{"compound": "CuTiSe2", "space_group": "P3m1", "method": "DFT (r2SCAN)", "cell volume (Z = 1) [Å³]": 78.60, "volume per atom [Å³]": 19.65}